Computed values

Compound & Space group & Theory & Remark & Result & experimental value \\
\hline
tetragonal Cs$_3$Ta(O$_2$)$_4$ & I$\bar{4}$2m & DFT-r2SCAN & - & E$_{form}$ -1.57 eV/atom & - \\
tetragonal YBi$_2$O$_4$Br & P4/mmm & DFT-r2SCAN & - & shear modulus μ 41.7 GPa; Young's modulus of elasticity 106 GPa; Poisson ratio 0.26; mass per unit volume 7.76 g cm⁻³; bulk modulus (K) 66.4 GPa; universal anisotropic index 1.6 & - \\
stibiocolumbite (NbSbO$_4$) & - & DFT-r2SCAN & - & E$_{hull}$ 0.0 meV per atom; crystal binding energy relative to isolated atoms 5.69 eV/atom; mass per unit volume 5.66 g cm⁻³; formation energy per atom including spin-orbit coupling -2.296 eV/atom & density 5.728 g/cm³ (stibiocolumbite, calculated from X-ray cell) \\
monoclinic CoNi$_8$Ir$_2$ & C2/m & DFT-r2SCAN & - & Co-site V$_{zz}$ -2.51 ×10²¹ V/m²; Co NQCC (absolute value) 25.5 MHz; highest zero-field quadrupole resonance frequency of the Co nuclei 5.05 MHz & - \\
hexagonal Rb$_3$Ta$_3$O$_6$(BO$_3$)$_2$ & P$\bar{6}$2m & DFT-r2SCAN & - & shortest B–O bond length 1.37 Å; shortest Ta–O bond length 1.94 Å; shortest Rb–O bond length 2.83 Å & - \\
spiroffite (Mn$_2$Te$_3$O$_8$) & - & r2SCAN+U & - & magnetization M 0.00 μ_B/atom & - \\
monoclinic Ba$_2$SrTeO$_6$ & C2/m & DFT-r2SCAN & - & mass per unit volume 6.12 g cm⁻³ & - \\
amorphous Se$_{59}$Ge$_{33}$Te$_8$ & - & r2SCAN+rVV10 & a learned potential made the glass; its conductivities tend to be high & minimum thermal conductivity at 300 K (Cahill-Pohl model) 0.25 W m-1 K-1; κ$_{min}$ (Cahill-Pohl, high-T limit) 0.26 W m-1 K-1; longitudinal elastic wave speed 2.17 km/s; transverse sound speed c$_T$ 1.20 km/s & - \\